According to CHGNet 0.3.0 (machine-learned potential), Mg3HgN2O (P4/mmm) has an elastic constant C44 of 13.46 GPa, a Poisson's ratio (Hill average) of 0.332, a longitudinal speed of sound in a polycrystal of 4.412 km/s, a transverse speed of sound in a polycrystal of 2.214 km/s and an elastic Debye temperature of 322.7 K.